DFT results

Crystal, Space group, Functional, Result
BaScPt₂Bi₂, P3m1, r2SCAN+rVV10, unit cell volume (12 atoms) 324.1 Å³; volume per atom 27.01 Å³
K3B6O10Br, R3m, optB86b-vdW, unit cell volume (hexagonal axes) 785.4 Å³; number of formula units Z 3